DFT results

Q: What does MACE-MPA-0 (machine-learned potential) give for niobium(IV) oxide in I4_1/amd?
A: The volume of the conventional unit cell is 154.0 Å³, the number of formula units Z is 4 and the volume per atom is 12.84 Å³.

Q: What does r2SCAN+U+rVV10 give for KPbCuBr5 in C2/c?
A: The volume of the conventional unit cell is 1091 Å³ and the number of formula units Z is 4.

Task: estimate the PBE result for TiRuAl in I4mm.
Answer: volume of the conventional unit cell (6 atoms) 89.30 Å³

Task: estimate the SCAN+rVV10 result for MnAg3 in Pm-3m (remark: not the ground state).
Answer: volume of the conventional unit cell 66.36 Å³, number of formula units Z 1 and volume per atom 16.59 Å³

Q: What does EAM (force field) give for Co2Pt2Cu3 in I4mm?
A: The volume of the conventional unit cell is 172.2 Å³, the number of formula units Z is 2 and the volume per atom is 12.30 Å³.

Q: What does r²SCAN give for LaPO4 in I41/amd?
A: The volume of the conventional unit cell is 331.0 Å³, the number of atoms in the cell is 24 and the volume per atom is 13.79 Å³.

Q: What does r²SCAN give for NiTcSb2O6 in R3?
A: The volume of the conventional unit cell (hexagonal axes) is 478.2 Å³, the number of formula units Z is 3 and the volume per atom is 15.94 Å³.

Task: estimate the r²SCAN result for La2NiIr3Sb4 in P-4m2.
Answer: volume of the conventional unit cell 217.0 Å³ and number of formula units Z 1

Q: What does LDA give for tellurium in Pm-3m?
A: The volume of the conventional unit cell is 30.45 Å³ and the number of atoms in the cell is 1.

Q: What does r²SCAN give for Ra5Pb2Te4 in R-3m?
A: The volume of the conventional unit cell (hexagonal axes) is 1512 Å³, the number of atoms in the cell is 33 and the volume per atom is 45.82 Å³.

Task: estimate the r²SCAN result for BaGaAl in P-6m2.
Answer: volume of the conventional unit cell 90.06 Å³ and number of formula units Z 1

Q: What does PET-OMAD-S (machine-learned potential) give for InScNAs in P3m1?
A: The volume of the conventional unit cell is 80.21 Å³ and the number of formula units Z is 1.

Task: estimate the rVV10 result for Ni5BiTe2 in I4/mmm.
Answer: volume of the conventional unit cell 295.9 Å³ and number of atoms in the cell 16

Q: What does PBEsol give for zinc tin trioxide in Pnma?
A: The volume of the conventional unit cell (20 atoms) is 220.6 Å³.

Task: estimate the r2SCAN+rVV10 result for KHgCl3 in C2/m.
Answer: volume of the conventional unit cell (Z = 4) 564.4 Å³

Q: What does r²SCAN give for CaY2Cu4 in Immm?
A: The volume of the conventional unit cell (Z = 2) is 290.8 Å³.